First-principles data

When WGe2 (tungsten digermanide) in I4/mmm (uniaxially strained by +1.5% along [100]) is calculated with r²SCAN, the lowest zone-center optical phonon frequency (negative if imaginary) is 162.0 1/cm.
We ran MACE-MPA-0+D3(BJ) (machine-learned potential) on Lu4 O9 Sr3 in R32 and found that its lowest zone-center optical phonon frequency (negative if imaginary) is -42.07 1/cm.
When Pd1 Ti2 Zr1 in P4/mmm is calculated with EAM (force field) (remark: doubtful: it relaxed to a cell whose proportions differ from the given one's by over 8%), the lowest zone-center optical phonon frequency (negative if imaginary) is 129.7 1/cm.
When CdO (cadmium oxide) in P6_3mc is calculated with r²SCAN, the lowest zone-center optical phonon frequency (negative if imaginary) is 36.00 1/cm.
We ran PBEsol on β-BaHfP2O8 and found that its lowest zone-center optical phonon frequency (negative if imaginary) is -52.06 1/cm, its mean high-frequency relative permittivity is 3.080, its long-wavelength refractive index n_∞ averaged over polarisation directions is 1.755 and its signed birefringence (n_ε − n_ω) is -0.003.
When Ti2N in P-3m1 (on the lattice of Hf2N) is calculated with r²SCAN, the lowest zone-center optical phonon frequency (negative if imaginary) is 185.9 1/cm.
We ran PET-MAD-S 1.6 (machine-learned potential) on Nb2TaIr in P42/mmc and found that its lowest zone-center optical phonon frequency (negative if imaginary) is 86.08 1/cm.
When Co2 Cu1 Nb1 in Fm-3m ((001) biaxial strain, ε = +1.5%) is calculated with HSE06, the lowest zone-center optical phonon frequency (negative if imaginary) is 201.5 1/cm.
When Co2N (dicobalt nitride) in Pnnm ((001) biaxial strain, ε = +2.4%) is calculated with rev-vdW-DF2 (remark: doubtful: the result may have an error that comes from the set-up or the analysis), the lowest zone-center optical phonon frequency (negative if imaginary) is -37.81 1/cm.
We ran rVV10 on S8 Ta1 V2 W1 in P3m1 and found that its lowest zone-center optical phonon frequency (negative if imaginary) is 15.99 1/cm.
We ran rVV10 on Hf1 Se3 Te3 Zr2 in P3m1 (under 1.5 GPa pressure) and found that its lowest zone-center optical phonon frequency (negative if imaginary) is 23.42 1/cm.
We ran WC on Na3TeF in Pm-3m (-2.4% biaxial strain in the (001) plane) and found that its lowest zone-center optical phonon frequency (negative if imaginary) is 105.5 1/cm.
We ran PBEsol on Ag2 Mn1 in P4/nmm (remark: not the ground state) and found that its lowest zone-center optical phonon frequency (negative if imaginary) is 67.56 1/cm.
We ran r²SCAN on Al1 Ga3 Se4 in C2 and found that its lowest zone-center optical phonon frequency (negative if imaginary) is -102.0 1/cm, its mean high-frequency relative permittivity is 8.931 and its long-wavelength refractive index n_∞ averaged over polarisation directions is 2.989.
When Al2 Fe3 Ga1 in P4/mmm ((001) biaxial strain, ε = -2.4%) is calculated with PBEsol, the lowest zone-center optical phonon frequency (negative if imaginary) is 161.4 1/cm.
We ran HSE06 on Li3 P1 Se3 Te1 in Cm and found that its lowest zone-center optical phonon frequency (negative if imaginary) is 48.37 1/cm.
We ran PET-MAD-S 1.6 (machine-learned potential) on Au2 Br2 Cs1 F4 Rb1 in Cm and found that its lowest zone-center optical phonon frequency (negative if imaginary) is 28.65 1/cm.
When SrMg2Sn2 in I4/mmm is calculated with PET-MAD-S 1.6 (machine-learned potential), the lowest zone-center optical phonon frequency (negative if imaginary) is -31.27 1/cm.
When WC-type ruthenium monoboride ((10-10) biaxial strain, ε = +2%) is calculated with r²SCAN, the lowest zone-center optical phonon frequency (negative if imaginary) is 491.6 1/cm.
When Ba2 Cl2 F1 H1 in P-4m2 is calculated with PBEsol, the lowest zone-center optical phonon frequency (negative if imaginary) is 81.83 1/cm, the mean high-frequency relative permittivity is 3.445, the long-wavelength refractive index n_∞ averaged over polarisation directions is 1.856 and the signed birefringence (n_ε − n_ω) is -0.003.
When S2 Se4 Zr3 in R3 (under 1.5 GPa pressure) is calculated with GFN1-xTB (tight binding) (remark: doubtful: it relaxed to a cell whose proportions differ from the given one's by over 8%), the lowest zone-center optical phonon frequency (negative if imaginary) is 52.07 1/cm.
We ran PBEsol on Al4 Ni1 Rh1 in I422 and found that its lowest zone-center optical phonon frequency (negative if imaginary) is 158.0 1/cm, its phonon-limited basal-plane resistivity at 300 K is 12.69 uOhm cm, its phonon-limited resistivity along the c axis at 300 K is 30.32 uOhm cm, its electron-phonon coupling parameter is 0.713 and its average distance an electron travels between collisions at 300 K is 6.508 nm.
We ran HSE12 on Bi1 Nb1 Os1 in F-43m (using the NbOsSb cell parameters) and found that its lowest zone-center optical phonon frequency (negative if imaginary) is 186.5 1/cm.
We ran PET-OMat-S (machine-learned potential) on Nb1 Ru1 Si1 in I4mm and found that its lowest zone-center optical phonon frequency (negative if imaginary) is 151.2 1/cm.
We ran r²SCAN on RhPt2Sn in P4/mmm (+1.2% uniaxial strain along [110]) and found that its lowest zone-center optical phonon frequency (negative if imaginary) is 96.28 1/cm.
When Br6 Li1 Rb2 Rh1 in P-3m1 is calculated with r²SCAN, the lowest zone-center optical phonon frequency (negative if imaginary) is 27.50 1/cm, the mean high-frequency relative permittivity is 3.426 and the long-wavelength refractive index n_∞ averaged over polarisation directions is 1.851.
We ran HSE06 on Au1 F6 Lu1 in R-3 (remark: doubtful: the result may have an error that comes from the set-up or the analysis) and found that its lowest zone-center optical phonon frequency (negative if imaginary) is -2693 1/cm.
When A15 V3Au is calculated with BLYP, the lowest zone-center optical phonon frequency (negative if imaginary) is 70.94 1/cm.
We ran r²SCAN on La1 Mg1 Ni2 P2 in P-3m1 ((11-20) biaxial strain, ε = -1.5%) and found that its lowest zone-center optical phonon frequency (negative if imaginary) is 118.0 1/cm.
When Cl6 Pb2 Rb1 Tl1 in R3 (using the KTlPb2Cl6 cell parameters) is calculated with PET-MAD-S 1.6 (machine-learned potential), the lowest zone-center optical phonon frequency (negative if imaginary) is 38.27 1/cm.
We ran HSE06 on Ge2 Nb1 Sc2 Ti1 in P-4m2 and found that its lowest zone-center optical phonon frequency (negative if imaginary) is 129.9 1/cm.
When Ag1 Ga1 Sc1 in P-6m2 (uniaxially strained by -0.75% along [1-100]) is calculated with LDA, the lowest zone-center optical phonon frequency (negative if imaginary) is 92.11 1/cm.